| formula | space group | method | result |
|---|---|---|---|
| CaMnHf2N4 | Cmcm | r2SCAN meta-GGA | mean Bader basin volume V_Bader of Ca 12.3 Å^3; mean Bader basin volume V_Bader of Mn 9.6 Å^3; mean Bader basin volume V_Bader of Hf 10.8 Å^3; mean Bader basin volume V_Bader of N 14.3 Å^3 |
| Ti3Pt2Ga | P4/mmm | r2SCAN meta-GGA | mean Bader basin volume V_Bader of Ti 10.5 Å^3; mean Bader basin volume V_Bader of Pt 21.0 Å^3; mean Bader basin volume V_Bader of Ga 19.7 Å^3 |
| MoIrP | Pnma | r2SCAN meta-GGA | mean Bader basin volume V_Bader of Mo 13.3 Å^3; mean Bader basin volume V_Bader of Ir 16.2 Å^3; mean Bader basin volume V_Bader of P 12.0 Å^3 |
| La2PdAu | Pmc21 | r2SCAN meta-GGA | mean Bader basin volume V_Bader of La 23.9 Å^3; mean Bader basin volume V_Bader of Pd 28.3 Å^3; mean Bader basin volume V_Bader of Au 30.5 Å^3 |
| AuIn6Sn2 | P-62m | r2SCAN meta-GGA | mean Bader basin volume V_Bader of Au 25.9 Å^3; mean Bader basin volume V_Bader of In 24.7 Å^3; mean Bader basin volume V_Bader of Sn 29.2 Å^3 |
| KSnF5 | C2/c | r2SCAN meta-GGA | mean Bader basin volume V_Bader of K 20.1 Å^3; mean Bader basin volume V_Bader of Sn 9.4 Å^3; mean Bader basin volume V_Bader of F 17.5 Å^3 |
| Mo2Pt | C2/m | r2SCAN meta-GGA | mean Bader basin volume V_Bader of Mo 14.2 Å^3; mean Bader basin volume V_Bader of Pt 17.6 Å^3 |
| Sr3(BH4)3(BO3) | Cmc21 | r2SCAN meta-GGA | mean Bader basin volume V_Bader of Sr 17.8 Å^3; mean Bader basin volume V_Bader of H 10.3 Å^3; mean Bader basin volume V_Bader of B 3.3 Å^3; mean Bader basin volume V_Bader of O 16.7 Å^3 |
| Ca2Pd2ZnAl | Ibam | r2SCAN meta-GGA | mean Bader basin volume V_Bader of Ca 15.4 Å^3; mean Bader basin volume V_Bader of Pd 35.1 Å^3; mean Bader basin volume V_Bader of Zn 16.2 Å^3; mean Bader basin volume V_Bader of Al 9.6 Å^3 |
| Ba4AgAuI2 | P2/m | r2SCAN+rVV10 | mean Bader basin volume V_Bader of Ba 32.2 Å^3; mean Bader basin volume V_Bader of Ag 46.6 Å^3; mean Bader basin volume V_Bader of Au 47.0 Å^3; mean Bader basin volume V_Bader of I 54.4 Å^3 |
| In2USnTe4 | P2/m | r2SCAN+rVV10 | mean Bader basin volume V_Bader of In 27.6 Å^3; mean Bader basin volume V_Bader of U 24.0 Å^3; mean Bader basin volume V_Bader of Sn 26.2 Å^3; mean Bader basin volume V_Bader of Te 40.0 Å^3 |
| Sc2WMoC3 | Cm | r2SCAN meta-GGA | mean Bader basin volume V_Bader of Sc 9.9 Å^3; mean Bader basin volume V_Bader of W 17.0 Å^3; mean Bader basin volume V_Bader of Mo 16.2 Å^3; mean Bader basin volume V_Bader of C 12.6 Å^3 |
| Rb4AgF5 | I4 | r2SCAN meta-GGA | mean Bader basin volume V_Bader of Rb 25.4 Å^3; mean Bader basin volume V_Bader of Ag 22.2 Å^3; mean Bader basin volume V_Bader of F 16.7 Å^3 |
| Ca2Cu3Si5 | Ibam | r2SCAN meta-GGA | mean Bader basin volume V_Bader of Ca 12.9 Å^3; mean Bader basin volume V_Bader of Cu 15.3 Å^3; mean Bader basin volume V_Bader of Si 18.1 Å^3 |
| Ra2CaOsO6 | Fm-3m | r2SCAN meta-GGA | mean Bader basin volume V_Bader of Ra 25.4 Å^3; mean Bader basin volume V_Bader of Ca 11.0 Å^3; mean Bader basin volume V_Bader of Os 9.8 Å^3; mean Bader basin volume V_Bader of O 13.3 Å^3 |
| BaRh2Al5 | Immm | r2SCAN meta-GGA | mean Bader basin volume V_Bader of Ba 26.4 Å^3; mean Bader basin volume V_Bader of Rh 36.5 Å^3; mean Bader basin volume V_Bader of Al 12.0 Å^3 |
| Y3Mn2Ge7 | Cmmm | r2SCAN meta-GGA | mean Bader basin volume V_Bader of Y 16.0 Å^3; mean Bader basin volume V_Bader of Mn 13.6 Å^3; mean Bader basin volume V_Bader of Ge 22.3 Å^3 |
| weberite-type Sm3TaO7 | Cmcm | r2SCAN meta-GGA | mean Bader basin volume V_Bader of Sm 15.3 Å^3; mean Bader basin volume V_Bader of Ta 9.0 Å^3; mean Bader basin volume V_Bader of O 14.1 Å^3 |
| LiPmSe2 | R-3m | r2SCAN meta-GGA | mean Bader basin volume V_Bader of Li 4.2 Å^3; mean Bader basin volume V_Bader of Pm 18.9 Å^3; mean Bader basin volume V_Bader of Se 37.6 Å^3 |
| Ba2YV2F11 | P32 | r2SCAN+U | mean Bader basin volume V_Bader of Ba 23.8 Å^3; mean Bader basin volume V_Bader of Y 12.3 Å^3; mean Bader basin volume V_Bader of V 10.7 Å^3; mean Bader basin volume V_Bader of F 14.2 Å^3 |
| Li2CdSnSe4 | Pna21 | r2SCAN+rVV10 | mean Bader basin volume V_Bader of Li 3.8 Å^3; mean Bader basin volume V_Bader of Cd 22.0 Å^3; mean Bader basin volume V_Bader of Sn 21.0 Å^3; mean Bader basin volume V_Bader of Se 39.3 Å^3 |
| BaNi5Ga3 | Cmcm | r2SCAN meta-GGA | mean Bader basin volume V_Bader of Ba 24.4 Å^3; mean Bader basin volume V_Bader of Ni 14.3 Å^3; mean Bader basin volume V_Bader of Ga 15.1 Å^3 |
| NiInHfS3 | P-1 | r2SCAN meta-GGA | mean Bader basin volume V_Bader of Ni 12.1 Å^3; mean Bader basin volume V_Bader of In 25.8 Å^3; mean Bader basin volume V_Bader of Hf 12.2 Å^3; mean Bader basin volume V_Bader of S 24.6 Å^3 |
| ZrNb2As | Cmcm | r2SCAN meta-GGA | mean Bader basin volume V_Bader of Zr 16.1 Å^3; mean Bader basin volume V_Bader of Nb 19.1 Å^3; mean Bader basin volume V_Bader of As 20.2 Å^3 |
| SrCuScS3 | C2/m | r2SCAN meta-GGA | mean Bader basin volume V_Bader of Sr 17.7 Å^3; mean Bader basin volume V_Bader of Cu 14.4 Å^3; mean Bader basin volume V_Bader of Sc 10.2 Å^3; mean Bader basin volume V_Bader of S 26.7 Å^3 |
| Y3Pd12Ga | P4/mmm | r2SCAN meta-GGA | mean Bader basin volume V_Bader of Y 13.2 Å^3; mean Bader basin volume V_Bader of Pd 17.8 Å^3; mean Bader basin volume V_Bader of Ga 12.2 Å^3 |
| Li2CeCoO4 | I-42m | r2SCAN+U | mean Bader basin volume V_Bader of Li 2.9 Å^3; mean Bader basin volume V_Bader of Ce 16.1 Å^3; mean Bader basin volume V_Bader of Co 10.0 Å^3; mean Bader basin volume V_Bader of O 13.9 Å^3 |
| Co3B7O13Br | F222 | r2SCAN+U | mean Bader basin volume V_Bader of Co 10.7 Å^3; mean Bader basin volume V_Bader of B 1.2 Å^3; mean Bader basin volume V_Bader of O 11.5 Å^3; mean Bader basin volume V_Bader of Br 31.0 Å^3 |
| AgIn2Te3At | Cm | r2SCAN+rVV10 | mean Bader basin volume V_Bader of Ag 25.7 Å^3; mean Bader basin volume V_Bader of In 24.7 Å^3; mean Bader basin volume V_Bader of Te 43.0 Å^3; mean Bader basin volume V_Bader of At 51.5 Å^3 |
| Zr5Pb3Si | P63/mcm | r2SCAN meta-GGA | mean Bader basin volume V_Bader of Zr 17.0 Å^3; mean Bader basin volume V_Bader of Pb 30.4 Å^3; mean Bader basin volume V_Bader of Si 21.9 Å^3 |
| GdB2C2 | P4/mbm | r2SCAN meta-GGA | mean Bader basin volume V_Bader of Gd 15.5 Å^3; mean Bader basin volume V_Bader of B 3.6 Å^3; mean Bader basin volume V_Bader of C 14.8 Å^3 |
| V2RhGe | P21/m | r2SCAN meta-GGA | mean Bader basin volume V_Bader of V 10.7 Å^3; mean Bader basin volume V_Bader of Rh 17.7 Å^3; mean Bader basin volume V_Bader of Ge 15.6 Å^3 |